Computed values

| Crystal | Space group | System | Theory | Result |
|---|---|---|---|---|
| RbK₂GdTa₂O₈ | P3̄m1 | - | DFT (r2SCAN) | paramagnetic Curie–Weiss temperature -1.0 K |
| InP | - | Ti-on-In substitution | r2SCAN+rVV10 with HSE06 band edges | zero-phonon line energy E_ZPL for capture of a hole by the defect with charge 0 0.88 eV; relaxation energy for hole capture in charge state 0 0.13 eV; mean phonon energy ħω for hole capture at q = 0 35 meV; Huang–Rhys factor S (lower bound, hole capture, q = 0) 3.8; classical barrier height Eb for nonradiative h⁺ capture at q = 0 1.07 eV; photoluminescence peak energy for radiative recombination of a valence-band hole with the defect in charge state 0 0.75 eV |
| NaFeF₃ | Cmcm | - | r2SCAN+U | energy above the hull (EAH) 5 meV atom⁻¹; mass per unit volume 3.85 g/cm^3 |
| AgBS₂ (103) | I4̄2d | a half-occupied layer of S termination above Ag, from the bulk band edges | hybrid DFT (HSE06) | CBM depth below vacuum 3.44 eV |
| TaMo2Se4S2 | R3m | - | hybrid DFT (HSE06) | calculated E_gap 0.00 eV |
| SnV₂WO₈ | Cmmm | - | r2SCAN+U shifted to the HSE06 gap | real part of the refractive index for E ∥ a at 589 nm 3.06; RI at 589 nm (along b) 2.41; nc(589 nm) 2.75 |
| Ag₈Au₃ | C2/m | - | DFT (r2SCAN) | Drude plasma energy ħΩ_p 7.84 eV; rms Fermi velocity ⟨v_F²⟩^(1/2) 12.7 ×10⁵ m/s; product of resistivity and mean free path 10.4 ×10⁻¹⁶ Ω m²; plasma frequency along the direction where it is lowest 7.62 eV; plasma frequency along the direction where it is highest 8.04 eV; ρλ along the most favorable axis 9.90 ×10⁻¹⁶ Ω m² |
| CaAg₂GaS₄ | I4̄2m | on the lattice of SrAg2GaS4 | DFT (r2SCAN) | N(E) within ~0.2 eV of EF 0.337 states/eV per atom |